First-principles data

Calculations on MnSO4 (I41/a) with r2SCAN+U yield a unit cell volume of 258.2 Å³, a number of atoms in the cell of 24 and a volume per atom of 10.76 Å³. With PET-OMat-S (machine-learned potential), we obtain for Sn6Pb2SSe5Te2 (Pm) a unit cell volume of 479.6 Å³ and a number of formula units Z of 1. Calculations on LiLaO2 (R-3m) with optPBE-vdW yield a conventional cell volume (hexagonal axes, Z = 3) of 217.8 Å³ and a volume per atom of 18.15 Å³. Calculations on LiAgPbMnCl6 (R3) with r2SCAN+rVV10 yield a unit cell volume (hexagonal axes, Z = 3) of 731.4 Å³. With DFT (PBEsol), we obtain for Sc2InGa2N5 (C2/m) a unit cell volume of 216.2 Å³, a number of formula units Z of 2 and a volume per atom of 10.81 Å³. Calculations on BaAu2 (I41/amd) with r2SCAN meta-GGA yield a cell volume V of 349.0 Å³, a number of formula units Z of 4 and a volume per atom of 29.08 Å³. With DFT (PBEsol), we obtain for LaScAu2Ga2 (C2/m) a volume of the conventional unit cell of 245.6 Å³, a number of formula units Z of 2 and a volume per atom of 20.47 Å³. Calculations on VOBr (Pmmn) with r2SCAN+D3(BJ)-ATM yield a cell volume V of 108.7 Å³ and a number of formula units Z of 2. With r2SCAN+D4, we obtain for CdSb2O4 (Pbcn) a cell volume of 483.0 Å³ and a number of atoms in the cell of 28. With DFT (PBEsol), we obtain for Cs3TeO3F3 (R3) a cell volume (hexagonal axes, Z = 3) of 637.6 Å³. With MACE-MPA-0 (machine-learned potential), we obtain for K2TaBiO6 (P4/mmm) a unit cell volume of 142.9 Å³, a number of formula units Z of 1 and a volume per atom of 14.29 Å³. Calculations on GeSiN2 (P3m1) with MACE-MPA-0+D3(BJ) (machine-learned potential) yield a unit cell volume (4 atoms) of 51.67 Å³. Calculations on GeSeS (P2/m) with DFT (PBEsol) yield a volume of the conventional unit cell of 134.6 Å³ and a number of atoms in the cell of 6. Calculations on LaPt4Al3 (R-3m) with optB88-vdW yield a volume of the conventional unit cell (hexagonal axes, 24 atoms) of 437.5 Å³ and a volume per atom of 18.23 Å³. Calculations on AlYO3 (P21/m) with r2SCAN+D3(BJ) yield a volume of the unit cell of 134.7 Å³ and a number of formula units Z of 2. With DFT (PBEsol), we obtain for Pb2GeSi5 (Cm) a cell volume of 389.9 Å³, a number of formula units Z of 2 and a volume per atom of 24.37 Å³. Calculations on InGa2Al2Sb5 (Cm) with DFT (PBE) yield a unit cell volume of 626.0 Å³ and a number of formula units Z of 2. Calculations on cubic barium difluoride with SevenNet-0 (machine-learned potential) yield a conventional cell volume (Z = 4) of 247.0 Å³ and a volume per atom of 20.58 Å³. Calculations on Sc2AlGaO6 (R3) with DFT-LDA yield a unit-cell volume (hexagonal axes) of 297.7 Å³ and a number of formula units Z of 3. With r2SCAN+SOC, we obtain for Sc3InGaN5 (Imm2) a cell volume of 225.3 Å³ and a number of formula units Z of 2. Calculations on ZnTaO4 (P-1) with r2SCAN+rVV10 yield a volume of the unit cell (Z = 2) of 141.8 Å³. With r2SCANh, we obtain for SrPdSi3 (I4mm) a unit-cell volume of 184.6 Å³ and a number of formula units Z of 2. Calculations on AgLiCdSiS4 (I-4) with HSE06 hybrid DFT yield a unit cell volume of 343.3 Å³ and a number of formula units Z of 2. Calculations on SrLaAg2Pb2 (P-3m1) with HSE06 hybrid DFT yield a cell volume of 172.9 Å³ and a number of atoms in the cell of 6. With DFT (PBE), we obtain for Mg4TeSSe2 (I-42m) a volume of the unit cell (16 atoms) of 451.1 Å³. Calculations on CeNi(BO3)2 (R-3) with r2SCAN+U yield a cell volume (hexagonal axes) of 318.6 Å³ and a number of atoms in the cell of 30. Calculations on monoclinic indium orthotantalate with r2SCAN+U yield a unit-cell volume of 145.1 Å³ and a number of atoms in the cell of 12. With DFT (PBEsol), we obtain for ThSeF2 (Pmmn) a unit cell volume (8 atoms) of 135.3 Å³ and a volume per atom of 16.91 Å³. Calculations on TlAlPSb (Pmm2) with r2SCAN meta-GGA yield a volume of the unit cell of 226.8 Å³ and a number of formula units Z of 2. Calculations on zirconium disulphide (I4/m) with r2SCAN meta-GGA yield a cell volume (Z = 8) of 653.0 Å³ and a volume per atom of 27.21 Å³. Calculations on HfTeSe4 (P2/m) with r2SCAN+D4 yield a unit cell volume (Z = 1) of 163.1 Å³ and a volume per atom of 27.18 Å³. With r2SCAN+rVV10, we obtain for inverse perovskite Ba3PbO a conventional cell volume of 162.2 Å³ and a number of formula units Z of 1.